formula & method & work of separation [J/m²] & shortest distance across [Å] & interface dipole [eV] \\
\hline
tetragonal Cu$_{2}$HgGeS$_{4}$(110) on top of orthorhombic Sc$_{2}$S$_{3}$(001) & r2SCAN+rVV10 & 0.830 & 2.19 & 0.269 \\